At the GGA-PBEsol level, Ga2 Mg1 O4 [Cmcm, #63] shows a static permittivity of 35.1. When Ga2 Mg1 O4 (spinel, Fd-3m) is measured, the static permittivity is 11.7.
At the r2SCAN and r2SCAN+rVV10 level, Sc1 Si1 Te3 [P-31m, #162] shows a static permittivity of 12.7.
At the r²SCAN level, Rb2LaBiTeS3 [Pm] shows a static permittivity of 25.5.
At the r²SCAN level, Ca2 O6 Sr1 U1 [R-3, #148] shows a static permittivity of 11.7.